1. In4SbP3 (space group P-43m): PBE+D3 cell volume V 228.6 Å³, number of formula units Z 1
2. tetragonal ZnIn2Se4 (space group P-42m): r2SCAN+rVV10 unit-cell volume (7 atoms) 187.7 Å³
3. CaScO(BO3) (space group Pnma): DFT (r2SCAN) volume of the conventional unit cell (Z = 4) 322.8 Å³
4. hexagonal Na2LiBiO4 (space group P-6m2): SevenNet-l3i5 (machine-learned potential) unit cell volume (Z = 1) 112.1 Å³
5. wurtzite-derived Mg2SbN3 (space group Cmc21): DFT (r2SCAN) unit cell volume (Z = 4) 324.0 Å³
6. Rb4GeBr6 (space group R-3c): r2SCAN+rVV10 unit cell volume (hexagonal axes, 66 atoms) 2355 Å³
7. orthorhombic K2NiSb2 (space group Cmcm): DFT (r2SCAN) conventional cell volume (20 atoms) 625.4 Å³, volume per atom 31.27 Å³
8. orthorhombic Mn4FeSb4 (space group Imm2): DFT (r2SCAN) unit cell volume (Z = 2) 357.1 Å³, volume per atom 19.84 Å³
9. orthorhombic CaPtIn2 (space group Cmcm): DFT (PBEsol) conventional cell volume (Z = 4) 354.4 Å³
10. monoclinic C2H6ON2 (space group P21/c): r2SCAN+rVV10 unit-cell volume (44 atoms) 336.6 Å³
11. orthorhombic W3Rh2Ir3 (space group Immm): DFT (r2SCAN) unit-cell volume 233.4 Å³, number of formula units Z 2, volume per atom 14.59 Å³
12. monoclinic YSc2In3AlGaN8 (space group Cm): DFT (PBE) volume of the conventional unit cell 386.7 Å³, number of atoms in the cell 32
13. hexagonal Ru3Pt (space group P-6m2): DFT (r2SCAN) unit cell volume (4 atoms) 55.88 Å³
14. rhombohedral CdZnGe2O6 (space group R3): DFT (r2SCAN) unit cell volume (hexagonal axes) 318.2 Å³, number of formula units Z 3
15. tetragonal BaY2PdO5 (space group P4/mbm): DFT (r2SCAN) cell volume (Z = 2) 249.5 Å³
16. tetragonal Co4Ni2AlIn5 (space group I4/mmm): DFT (PBEsol) cell volume V 339.3 Å³, number of formula units Z 2
17. rhombohedral NaTiAlTaO6 (space group R3): DFT (PBEsol) cell volume V (hexagonal axes) 345.2 Å³, number of atoms in the cell 30, volume per atom 11.51 Å³
18. trigonal MgZnO2 (space group P3m1): DFT (PBEsol) cell volume 189.7 Å³, number of formula units Z 4
19. tetragonal YScGa2N4 (space group I-4): SCAN unit cell volume (Z = 2) 218.4 Å³
20. orthorhombic LaVSe3 (space group Pnma): DFT (r2SCAN) unit cell volume 456.0 Å³, number of atoms in the cell 20
21. ZB InAs: r2SCAN+rVV10 cell volume V (Z = 4) 225.0 Å³, volume per atom 28.12 Å³
22. cubic Fe8Co16Sn7Si (space group Fm-3m): DFT (r2SCAN) cell volume V 1660 Å³, number of formula units Z 4, volume per atom 12.97 Å³
23. rhombohedral Mg4ZrN3 (space group R-3m): DFT (r2SCAN) unit cell volume (hexagonal axes, Z = 3) 344.6 Å³
24. cubic TiRuFeGe (space group F-43m): r2SCAN+rVV10 unit cell volume (Z = 4) 204.5 Å³